DFT results

## monoclinic PdSnSb (space group P2$_1$/c)
r²SCAN results
elastic tensor component C$_{11}$: 102 GPa
elastic tensor component C$_{12}$: 47.7 GPa
elastic tensor component C$_{13}$: 78.3 GPa
elastic tensor component C$_{22}$: 187 GPa
elastic tensor component C$_{23}$: 68.8 GPa
elastic tensor component C$_{33}$: 149 GPa

## Ca2BiInO6 (space group P21/c)
r²SCAN results
elastic tensor component C$_{44}$: 75.9 GPa
elastic tensor component C$_{55}$: 56.0 GPa
elastic tensor component C$_{66}$: 68.8 GPa
elastic tensor component C$_{15}$: -0.5 GPa
elastic tensor component C$_{25}$: -0.5 GPa
elastic tensor component C$_{35}$: 2.8 GPa

## orthorhombic CeNiSnH (space group Pnma)
r²SCAN results
elastic tensor component C$_{11}$: 140 GPa
elastic tensor component C$_{12}$: 47.5 GPa
elastic tensor component C$_{13}$: 40.9 GPa
elastic tensor component C$_{22}$: 163 GPa
elastic tensor component C$_{23}$: 65.3 GPa
elastic tensor component C$_{33}$: 115 GPa

## monoclinic La$_4$FeZn (space group C2/c)
r²SCAN results
elastic tensor component C$_{11}$: 59.5 GPa
elastic tensor component C$_{12}$: 22.0 GPa
elastic tensor component C$_{13}$: 23.9 GPa
elastic tensor component C$_{22}$: 52.7 GPa
elastic tensor component C$_{23}$: 16.0 GPa
elastic tensor component C$_{33}$: 40.9 GPa

## CsRbTe5 (space group Cm)
r2SCAN+rVV10 results
elastic tensor component C$_{46}$: -5.0 GPa

## tetragonal La$_2$ZnTi$_2$O$_8$ (space group P$\bar{4}$m2)
r²SCAN results
elastic tensor component C$_{11}$: 271 GPa
elastic tensor component C$_{12}$: 96.7 GPa
elastic tensor component C$_{13}$: 125 GPa
elastic tensor component C$_{33}$: 159 GPa
elastic tensor component C$_{44}$: 57.4 GPa
elastic tensor component C$_{66}$: 82.4 GPa

## tetragonal Ru$_4$RhAl$_5$ (space group P4/mmm)
r²SCAN results
elastic tensor component C$_{11}$: 355 GPa
elastic tensor component C$_{12}$: 154 GPa
elastic tensor component C$_{13}$: 153 GPa
elastic tensor component C$_{33}$: 356 GPa
elastic tensor component C$_{44}$: 130 GPa
elastic tensor component C$_{66}$: 134 GPa

## monoclinic Ba$_3$Au$_2$Ge$_4$ (space group C2/m)
r²SCAN results
elastic tensor component C$_{11}$: 84.3 GPa
elastic tensor component C$_{12}$: 32.2 GPa
elastic tensor component C$_{13}$: 33.8 GPa
elastic tensor component C$_{22}$: 104 GPa
elastic tensor component C$_{23}$: 36.0 GPa
elastic tensor component C$_{33}$: 90.1 GPa

## triclinic FeP$_3$ (space group P$\bar{1}$)
r²SCAN results
elastic tensor component C$_{11}$: 342 GPa
elastic tensor component C$_{12}$: 64.5 GPa
elastic tensor component C$_{13}$: 37.7 GPa
elastic tensor component C$_{22}$: 336 GPa
elastic tensor component C$_{23}$: 58.5 GPa
elastic tensor component C$_{33}$: 376 GPa

## LaGa2Al (space group C2/m)
r²SCAN results
elastic tensor component C$_{44}$: 69.9 GPa
elastic tensor component C$_{55}$: 56.5 GPa
elastic tensor component C$_{66}$: 51.0 GPa
elastic tensor component C$_{15}$: 23.3 GPa
elastic tensor component C$_{25}$: -12.9 GPa
elastic tensor component C$_{35}$: 2.8 GPa

## cubic HfTi$_3$CN$_3$ (space group Pm$\bar{3}$m)
r²SCAN results
elastic tensor component C$_{11}$: 595 GPa
elastic tensor component C$_{12}$: 126 GPa
elastic tensor component C$_{44}$: 179 GPa

## triclinic C$_4$H$_{10}$N$_{16}$O$_8$ (space group P$\bar{1}$)
r2SCAN+rVV10 results
elastic tensor component C$_{45}$: 1.5 GPa
elastic tensor component C$_{46}$: 0.0 GPa
elastic tensor component C$_{56}$: 2.1 GPa

## orthorhombic Ti$_3$GeC (space group Cmcm)
r²SCAN results
elastic tensor component C$_{44}$: 115 GPa
elastic tensor component C$_{55}$: 131 GPa
elastic tensor component C$_{66}$: 145 GPa

## orthorhombic LaAu$_2$In$_4$ (space group Pnma)
r²SCAN results
elastic tensor component C$_{11}$: 124 GPa
elastic tensor component C$_{12}$: 52.9 GPa
elastic tensor component C$_{13}$: 56.6 GPa
elastic tensor component C$_{22}$: 125 GPa
elastic tensor component C$_{23}$: 67.8 GPa
elastic tensor component C$_{33}$: 96.1 GPa

## tetragonal SrPdF$_4$ (space group I4/mcm)
r²SCAN results
elastic tensor component C$_{11}$: 89.5 GPa
elastic tensor component C$_{12}$: 63.8 GPa
elastic tensor component C$_{13}$: 59.7 GPa
elastic tensor component C$_{33}$: 118 GPa
elastic tensor component C$_{44}$: 28.1 GPa
elastic tensor component C$_{66}$: 33.1 GPa

## monoclinic VP$_2$O$_7$ (space group P2$_1$)
r2SCAN+U results
elastic tensor component C$_{46}$: -22.0 GPa

## monoclinic Ba$_2$Co$_2$ClF$_7$ (space group P2$_1$/m)
r2SCAN+U results
elastic tensor component C$_{11}$: 88.5 GPa
elastic tensor component C$_{12}$: 44.0 GPa
elastic tensor component C$_{13}$: 38.0 GPa
elastic tensor component C$_{22}$: 118 GPa
elastic tensor component C$_{23}$: 50.7 GPa
elastic tensor component C$_{33}$: 112 GPa

## monoclinic SiTe$_2$ (space group P2$_1$/c)
r2SCAN+rVV10 results
elastic tensor component C$_{46}$: 3.1 GPa

## rhombohedral CaBiO$_3$ (space group R3)
r²SCAN results
elastic tensor component C$_{11}$: 202 GPa
elastic tensor component C$_{12}$: 102 GPa
elastic tensor component C$_{13}$: 83.0 GPa
elastic tensor component C$_{33}$: 133 GPa
elastic tensor component C$_{44}$: 53.4 GPa
elastic tensor component C$_{14}$: 0.5 GPa

## Ti3TaC4 (space group Cmmm)
r²SCAN results
elastic tensor component C$_{11}$: 564 GPa
elastic tensor component C$_{12}$: 133 GPa
elastic tensor component C$_{13}$: 144 GPa
elastic tensor component C$_{22}$: 587 GPa
elastic tensor component C$_{23}$: 132 GPa
elastic tensor component C$_{33}$: 571 GPa

## tetragonal Ca$_3$Ni$_4$B$_4$N$_3$ (space group I4/mmm)
r²SCAN results
elastic tensor component C$_{11}$: 227 GPa
elastic tensor component C$_{12}$: 129 GPa
elastic tensor component C$_{13}$: 93.6 GPa
elastic tensor component C$_{33}$: 283 GPa
elastic tensor component C$_{44}$: 83.7 GPa
elastic tensor component C$_{66}$: 131 GPa

## triclinic C$_{10}$H$_8$N$_2$O$_4$S (space group P$\bar{1}$)
r2SCAN+rVV10 results
elastic tensor component C$_{24}$: -3.8 GPa
elastic tensor component C$_{25}$: -0.5 GPa
elastic tensor component C$_{26}$: 3.5 GPa
elastic tensor component C$_{34}$: -4.3 GPa
elastic tensor component C$_{35}$: 5.1 GPa
elastic tensor component C$_{36}$: 7.2 GPa

## BaAl2Si2 (space group Cmcm)
r²SCAN results
elastic tensor component C$_{44}$: 34.5 GPa
elastic tensor component C$_{55}$: 48.3 GPa
elastic tensor component C$_{66}$: 22.2 GPa

## monoclinic La$_4$As$_2$PS (space group P2/m)
r2SCAN+rVV10 results
elastic tensor component C$_{44}$: 62.0 GPa
elastic tensor component C$_{55}$: 61.9 GPa
elastic tensor component C$_{66}$: 47.4 GPa
elastic tensor component C$_{15}$: -21.8 GPa
elastic tensor component C$_{25}$: 20.9 GPa
elastic tensor component C$_{35}$: -0.1 GPa